First-principles data

Se at the As position in PtSi₃As₂ in P1 (site 1a at 0.44 0.69 0.31) was studied in DD-RSH-CAM (remark: further charges may be stable), where its (+1/0) thermodynamic transition level above the valence band edge equals 0.54 eV and its (+1/0) thermodynamic transition level below the conduction band edge equals 0.00 eV.
CaZr₃Rh₄ in R3̄m was studied in r2SCAN, where its EFG tensor eigenvalue Vzz for Ca equals 0.53 ×10²¹ V/m², its EFG asymmetry parameter η at the Ca site equals 0.00, its magnitude of e²qQ/h at the Ca site equals 0.525 MHz and its highest Ca NQR frequency equals 0.113 MHz.